First-principles data

Ba5AuO (C2/c, No. 15) by r2SCAN meta-GGA -> magnetisation 0.008 T, spin polarisation at Fermi level 16 %
C28H28CuN14 (P-1) by r2SCAN+rVV10 -> magnetisation 0.018 T
Fr2Pu2O7 (C2/m) by r2SCAN meta-GGA -> magnetisation 0.21 T
VMo2Mn5B2 (P4/mbm) by r2SCAN meta-GGA -> magnetisation 0.60 T, spin polarisation at Fermi level 1 %
NaV4O8 (Cm, No. 8) by r2SCAN+U -> magnetisation 0.40 T
FeNi9Cu2 (P4/mmm, No. 123) by r2SCAN meta-GGA -> magnetisation 0.80 T, spin polarisation at Fermi level -56 %
Fr2NaTiF6 (C2/m, No. 12) by r2SCAN+U -> magnetisation 0.064 T
Ra4LaMn3O12 (R-3m, No. 166) by r2SCAN+U -> magnetisation 0.31 T, spin polarisation at Fermi level 94 %
U3ScSb5 (P63/mcm, No. 193) by r2SCAN+rVV10 -> magnetisation 0.38 T, spin polarisation at Fermi level 54 %
Ba8PdZn2 (C2/m) by r2SCAN+rVV10 -> magnetisation 0.001 T, spin polarisation at Fermi level -25 %
Sc5Zr (Cm, No. 8) by r2SCAN meta-GGA -> magnetisation 0.20 T, spin polarisation at Fermi level 11 %
Ti5TaSn2 (I4/mmm, No. 139) by r2SCAN meta-GGA -> magnetisation 0.10 T, spin polarisation at Fermi level -8 %